Computed values

At the r²SCAN level, Ta₃NbMn₄ (space group Pmmm) shows a volume of the unit cell of 113.0 Å³ and a number of formula units Z of 1.
At the revPBE level, CsCl-type cobalt aluminide shows a volume of the unit cell of 23.71 Å³ and a number of atoms in the cell of 2.
According to MACE-MPA-0 (machine-learned potential), Pt₂AgIn (space group P4/mmm) has a volume of the unit cell of 68.50 Å³ and a number of atoms in the cell of 4.
At the r²SCAN+D3(BJ) level, NbW₃S₈ (space group Cm) shows a volume of the unit cell of 433.9 Å³ and a number of formula units Z of 2.
At the SevenNet-l3i5 (machine-learned potential) level, CrCu₄ (space group I4/m) shows a volume of the unit cell of 122.5 Å³, a number of atoms in the cell of 10 and a volume per atom of 12.25 Å³.
According to r²SCAN+U+rVV10, K2NiI4 (space group P-1) has a volume of the unit cell of 547.1 Å³, a number of formula units Z of 2 and a volume per atom of 39.08 Å³.
According to GGA-PBEsol, Ti₃InC₂ (space group R3m) has a volume of the unit cell (hexagonal axes) of 235.6 Å³, a number of formula units Z of 3 and a volume per atom of 13.09 Å³.
At the GGA-PBEsol level, Ag3CuCl8 (space group R-3m) shows a volume of the unit cell (hexagonal axes, Z = 3) of 736.8 Å³.
At the SG4 level, Au₃AgCu₂ (space group P4/mmm) shows a volume of the unit cell of 90.16 Å³ and a number of atoms in the cell of 6.
At the r²SCAN level, Sc₆CrS₈ (space group I4/mmm) shows a volume of the unit cell (30 atoms) of 556.8 Å³.
According to PET-OMat-S (machine-learned potential), ordered LiSn₀.₅Ge₀.₅S₂ (space group Cm) has a volume of the unit cell of 352.1 Å³ and a number of atoms in the cell of 16.
At the r²SCAN level, Tb₃InC (space group Pm3̄m) shows a volume of the unit cell of 120.3 Å³, a number of formula units Z of 1 and a volume per atom of 24.07 Å³.
According to r²SCAN, RbTl₃Br₄ (space group Pm3̄m) has a volume of the unit cell of 305.4 Å³, a number of formula units Z of 1 and a volume per atom of 38.18 Å³.
At the r²SCAN+D4 level, InGaO2 (space group R-3m) shows a volume of the unit cell (hexagonal axes) of 150.2 Å³ and a number of formula units Z of 3.
According to r²SCAN, BaIrZn₂Al (space group P4/mmm) has a volume of the unit cell of 115.0 Å³ and a number of atoms in the cell of 5.
At the r²SCAN+SOC level, YAgSeS (space group P3m1) shows a volume of the unit cell (Z = 3) of 297.4 Å³.
At the r²SCAN level, La₆Ru₂Zn (space group C2/m) shows a volume of the unit cell of 506.3 Å³ and a number of atoms in the cell of 18.
At the r²SCAN+rVV10 level, CdTh₅Se₄ (space group I4/m) shows a volume of the unit cell (20 atoms) of 542.2 Å³.
At the DFT-LDA level, Ni₂CuIn (space group Pmmm) shows a volume of the unit cell of 49.68 Å³, a number of formula units Z of 1 and a volume per atom of 12.42 Å³.
According to r²SCAN+rVV10, CaC₂S₂O₆F₆ (calcium triflate) (space group R3̄) has a volume of the unit cell (hexagonal axes) of 740.5 Å³ and a number of atoms in the cell of 51.
According to vdW-DF3-opt2, VRh₃ (space group Pm3̄m) has a volume of the unit cell (4 atoms) of 53.97 Å³ and a volume per atom of 13.49 Å³.
At the r²SCAN level, NbTeS₄ (space group P2₁/c) shows a volume of the unit cell (24 atoms) of 645.8 Å³.
According to r²SCAN, B2 LuMg has a volume of the unit cell (2 atoms) of 51.35 Å³.
According to r²SCAN, Gd₂₄Ga₈O₄₇ (space group Pm) has a volume of the unit cell (79 atoms) of 1106 Å³.